Simulation summary

crystal & space group & method & computed band gap [eV] \\
\hline
Sr2TiTaO6 & P-1 & HSE06 hybrid DFT & 1.36 \\
Al$_{3}$In$_{2}$N$_{3}$P$_{2}$ & R3m & SCAN+rVV10 & 0.00 \\